TiAg2Al5 (space group I4/mmm)
functional: r2SCAN+rVV10
unit cell volume (Z = 2): 254.0 Å³

4H-silicon carbide
functional: PBEsol
unit cell volume (8 atoms): 82.67 Å³

orthorhombic Li2PbTe3 (space group Imm2, No. 44)
functional: r²SCAN
volume of the conventional unit cell: 404.0 Å³
number of formula units Z: 2

orthorhombic SrCa2Ir (space group Cmcm, No. 63)
functional: LDA
conventional cell volume: 446.1 Å³
number of atoms in the cell: 16

hexagonal Cu2NI (space group P-6m2, No. 187)
functional: SevenNet-0 (machine-learned potential)
unit-cell volume (12 atoms): 237.4 Å³

monoclinic Y2Sc2AlInN6 (space group P2/m, No. 10)
functional: PBEsol
volume of the conventional unit cell: 145.4 Å³
number of formula units Z: 1
volume per atom: 12.12 Å³

trigonal NbWMo (space group P3m1, No. 156)
functional: HSE06
unit-cell volume: 48.55 Å³
number of atoms in the cell: 3
volume per atom: 16.18 Å³

Hg4SeS3 (space group Pmm2)
functional: LDA
unit cell volume: 204.7 Å³
number of atoms in the cell: 8

hexagonal AlBP2 (space group P-6m2, No. 187)
functional: PBE+D3(BJ)
cell volume (4 atoms): 77.19 Å³

monoclinic Ba5CaTa36O96 (space group C2, No. 5)
functional: r²SCAN
unit cell volume (276 atoms): 3605 Å³

monoclinic Ba4Sn2Bi5 (space group P2/m, No. 10)
functional: r²SCAN
cell volume: 421.7 Å³
number of atoms in the cell: 11

tetragonal AlBAs2 (space group P-4m2, No. 115)
functional: AM05
conventional cell volume (4 atoms): 72.04 Å³